First-principles data

At the r2SCAN+rVV10 level, a hexagonal Ru(10-11)/hexagonal ZnO(10-10) junction (remark: this method failed a lab check: work of separation) shows a separation work of 1.96 J/m2. At the r2SCAN+rVV10 level, a cubic HfMo2(100)/tetragonal SrZnF4(001) junction (remark: this method failed a lab check: work of separation) shows a separation work of 1.98 J/m2. According to r2SCAN+rVV10, a cubic Al(111)/cubic YPd3(111) junction has a separation work of 3.03 J/m2, a smallest cross-interface atomic separation of 2.38 Å and a work function difference (Al minus YPd3) of -0.0921 eV. At the r2SCAN+rVV10 level, a trigonal Sb2Te(0001)/rhombohedral CaPtF6(01-12) junction (remark: this method failed a lab check: work of separation) shows a separation work of 0.18 J/m2. At the r2SCAN+rVV10 level, Cmcm NaAlF4(010) on F-43m ScNiBi(110) shows a separation work of 0.344 J/m2, a smallest cross-interface atomic separation of 2.44 Å and a dipole-induced potential shift at the interface of -1.91 eV. According to r2SCAN+rVV10, a hexagonal TaSi2(0001)/orthorhombic Ag2BaSnSe4(010) junction (remark: this method failed a lab check: work of separation) has a separation work of 1.27 J/m2. According to r2SCAN+rVV10, the interface between Cd(0001) and Sc-terminated aluminium diboride-structured ScB2(0001) has an ideal work of separation (W_sep) of 2.13 J/m2, an adhesion work (no more than twice the surface energy of the metal) of 0.92 J/m2, an equilibrium contact angle of 0 degrees and an interfacial spacing d of 2.61 Å. According to r2SCAN+rVV10, a tetragonal Hf3Te2(001)/cubic VIr3(100) junction has a separation work of 2.53 J/m2, a smallest cross-interface atomic separation of 2.65 Å and a work function difference (Hf3Te2 minus VIr3) of -1.11 eV. According to r2SCAN+rVV10, F-43m TiPtGe(110) on Fm-3m Ba2MgWO6(110) has a separation work of 1.46 J/m2, a smallest cross-interface atomic separation of 1.89 Å and a dipole-induced potential shift at the interface of 1.59 eV. At the r2SCAN+rVV10 level, I4/mmm ZrH2(112) on Fd-3m ZnFe2O4(110) (remark: this method failed a lab check: work of separation) shows a separation work of 2.63 J/m2. At the r2SCAN+rVV10 level, the interface between Cd(0001) and B-terminated aluminium diboride-structured ScB2(11−21) shows an ideal work of separation (W_sep) of 1.77 J/m2, an adhesion work (no more than twice the surface energy of the metal) of 0.92 J/m2, an equilibrium contact angle of 0 degrees and an interfacial spacing d of 1.77 Å. At the r2SCAN+rVV10 level, a tetragonal AgInS2(110)/orthorhombic BaTiO3(010) junction shows a separation work of 1.23 J/m2, a smallest cross-interface atomic separation of 2.21 Å and a dipole-induced potential shift at the interface of 1.25 eV. According to r2SCAN+rVV10, a tetragonal WSi2(110)/W(111) [Im-3m] junction has a separation work of 4.83 J/m2, a smallest cross-interface atomic separation of 2.38 Å and a work function difference (WSi2 minus W) of 0.03 eV. At the r2SCAN+rVV10 level, a cubic Pd3Sn(100)/cubic SrO(100) junction (remark: this method failed a lab check: work of separation) shows a separation work of 1.17 J/m2. According to r2SCAN+rVV10, Fm-3m Pt(100) on Fd-3m LaMg2(100) has a separation work of 4.45 J/m2, a smallest cross-interface atomic separation of 2.55 Å and a work function difference (Pt minus LaMg2) of 2.89 eV. According to r2SCAN+rVV10, a cubic Ir(111)/rhombohedral InBO3(10-11) junction (remark: this method failed a lab check: work of separation) has a separation work of 1.34 J/m2. According to r2SCAN+rVV10, the interface between Al(111) and B-terminated aluminium diboride-structured HfB2(0001) has an ideal work of separation (W_sep) of 3.41 J/m2, an adhesion work (no more than twice the surface energy of the metal) of 2.06 J/m2, an equilibrium contact angle of 0 degrees and an interfacial spacing d of 2.01 Å. According to r2SCAN+rVV10, a cubic SrPd2(100)/monoclinic InGa3N4(010) [wurtzite (11-20)] junction (remark: this method failed a lab check: work of separation) has a separation work of 2.07 J/m2. According to r2SCAN+rVV10, a cubic LaZn(110)/rhombohedral Bi2Te3(0001) junction (remark: this method failed a lab check: work of separation) has a separation work of 1.59 J/m2. At the r2SCAN+rVV10 level, a hexagonal Ta4AlC3(0001)/cubic YMg(111) junction shows a separation work of 3.29 J/m2, a smallest cross-interface atomic separation of 2.92 Å and a work function difference (Ta4AlC3 minus YMg) of 1.64 eV. According to r2SCAN+rVV10, a tetragonal Si3Ge(112) [diamond structure (110)]/tetragonal Ga2AsP(112) [zincblende (110)] junction has a separation work of 2.53 J/m2, a min. cross-interface atomic distance of 2.29 Å and a dipole-induced energy shift at the interface of 0.14 eV. At the r2SCAN+rVV10 level, an orthorhombic Rb2S3(110)/trigonal ZrSe2(0001) junction shows a separation work of 0.277 J/m2, a smallest cross-interface atomic separation of 3.28 Å and a dipole-induced potential shift at the interface of -1.61 eV. At the r2SCAN+rVV10 level, an orthorhombic InS(010)/rhombohedral KPrTe2(10-14) junction, lattice match 2 shows a separation work of 0.640 J/m2, a smallest cross-interface atomic separation of 2.82 Å and a dipole-induced potential shift at the interface of 1.75 eV. According to r2SCAN+rVV10, Pd(001) on CaWO4(001) (scheelite structure) (remark: this method failed a lab check: a work of adhesion's change between two substrates) has an ideal work of separation (W_sep) of 0.79 J/m2, an adhesion work (no more than twice the surface energy of the metal) of 0.79 J/m2 and an equilibrium contact angle of 128 degrees.